## CuF4Sr (#140)
hybrid DFT (HSE06) results
sizes of the largest moments within atomic spheres (Cu): 0.81 μB

## SrLaZn2 (P4/mmm)
DFT (r2SCAN) results
field gradient Vzz (Sr): 1.94 ×10²¹ V/m²
field gradient's asymmetry (Sr): 0.00
quadrupole coupling size (Sr): 14.3 MHz
highest NQR line (Sr): 2.39 MHz
field gradient Vzz (La): -0.65 ×10²¹ V/m²
field gradient's asymmetry (La): 0.00

## Br7Nb3Se (#156), at a temperature of 600 K
r2SCAN+rVV10 results
lattice thermal conductivity: 2.0 W/(m K)
isotopically pure lattice thermal conductivity: 2.0 W/(m K)
lattice thermal conductivity in 100 nm grains: 1.5 W/(m K)
lattice thermal diffusivity: 1.2 mm²/s
isochoric heat capacity: 1.58 MJ/(m³ K)
heat capacity weighted anharmonic linewidth percent of frequency: 2.1

## ordered AgInTe0.5Se1.5 (#5), Se_Te center, under the most favorable growth conditions for the defect
r2SCAN+rVV10 with HSE06 band edges results
formation energy with Fermi level at valence band top (charge 0): -0.01 eV

## Ag2Cl6Te (#148)
r2SCAN+rVV10 results
rms displacement along one axis at 298 K (Ag): 0.257 Å
rms displacement along one axis at 298 K (Te): 0.162 Å
rms displacement along one axis at 298 K (Cl): 0.196 Å

## alpha-Al2O3, Hf_Al–Mg_Al
hybrid DFT (HSE06) results
binding energy (positive if they attract) (Fermi level at the valence band's top): -0.03 eV
binding energy (positive if they attract) (Fermi level at mid-gap): 0.57 eV
binding energy (positive if they attract) (between neutral defects): 6.66 eV

## ordered Hf1.5Zr2.5N (#72)
DFT (r2SCAN) results
mean Bader basin volume (Hf): 21.3 Å³
mean Bader basin volume (Zr): 19.9 Å³
mean Bader basin volume (N): 12.1 Å³

## melt-quenched amorphous In2O3–SnO2–SiO2–GeO2 (29.9 mol% In2O3, 40.3 mol% SnO2, 22.1 mol% SiO2, 7.8 mol% GeO2)
r2SCAN+rVV10 results
remark: a learned potential made the glass
Cahill-Pohl minimum thermal conductivity at 300 K: 0.91 W/(m K)
Cahill-Pohl minimum thermal conductivity at high temperature: 1.0 W/(m K)
longitudinal speed of sound: 5.01 km/s
transverse speed of sound: 2.53 km/s

## C2CuN2S2 (#12)
r2SCAN+rVV10 results
remark: without LO-TO splitting
top optical phonon: 2167 cm-1

## Ti5Ru6Al (Immm)
DFT (r2SCAN) results
shear modulus: 117 GPa
Young's modulus: 301 GPa
Poisson ratio: 0.28
density: 8.49 g/cm³
hydrostatic bulk modulus: 230 GPa
universal anisotropy index: 0.26

## CN2OSc4 (#166)
DFT (r2SCAN) results
volume: 11.7 Å³/atom

## NiO5Sr3 (#2)
r2SCAN+U results
volume: 13.8 Å³/atom